Computed values

orthorhombic ZnHo$_{2}$BaO$_{5}$ (Pnma, No. 62) by HSE06 (remark: 4f levels left out) -> calculated electronic band gap 4.7 eV